formula; space group; method; mean Bader basin volume V_Bader of F [Å^3]
C22H24Cl2Cu2F2N4O12; P-1; r2SCAN+rVV10; 16.1